{"compound": "ZrO(CO3)", "space_group": "Amm2, No. 38", "method": "r2SCAN+rVV10", "cell volume V (Z = 2) [Å³]": 116.8}
{"compound": "wurtzite LiCl", "method": "GGA-PBE", "cell volume V (4 atoms) [Å³]": 84.21, "volume per atom [Å³]": 21.05}
{"compound": "intermetallic RuRh5", "space_group": "Cmmm, No. 65", "method": "r²SCAN", "cell volume V (Z = 2) [Å³]": 164.2}
{"compound": "Cu3ScO6", "space_group": "P21/c", "method": "r²SCAN", "cell volume V [Å³]": 395.6, "number of atoms in the cell": 40, "volume per atom [Å³]": 9.890}
{"compound": "intermetallic Li2SrCaBi2", "space_group": "P-3m1, No. 164", "method": "PET-MAD-S 1.6 (machine-learned potential)", "cell volume V [Å³]": 166.4, "number of atoms in the cell": 6}
{"compound": "Ti3Al5", "space_group": "Fmm2", "method": "GGA-PBEsol", "cell volume V (32 atoms) [Å³]": 515.2, "volume per atom [Å³]": 16.10}
{"compound": "intermetallic Ag7Cu", "space_group": "C2/m, No. 12", "method": "HSE", "cell volume V (Z = 2) [Å³]": 273.1, "volume per atom [Å³]": 17.07}
{"compound": "Sc2MgCoC (scandium magnesium cobalt carbide)", "space_group": "P4/mmm, No. 123", "method": "r²SCAN", "cell volume V [Å³]": 79.65, "number of atoms in the cell": 5}